r2SCAN gives orthorhombic Mg5Ag3 [Cmmm] a cell volume V (16 atoms) of 299.9 Å³.

optB88-vdW gives rhombohedral Sc2AsPO6 [R3m] a cell volume V (hexagonal axes) of 434.6 Å³ and a number of formula units Z of 3.

r2SCAN+U predicts that monoclinic Sr2CoNpO6 [P2_1/c] has a cell volume V (Z = 2) of 272.0 Å³.

PBEsol gives In5P4As [R3m] a cell volume V (hexagonal axes) of 776.6 Å³, a number of atoms in the cell of 30 and a volume per atom of 25.89 Å³.